Task: estimate the derived from the RPA on formation and cohesion (on PBEsol's orbitals) result for rhombohedral LaYO3 (R3c).
Answer: formation energy per O atom by the RPA -6.13 eV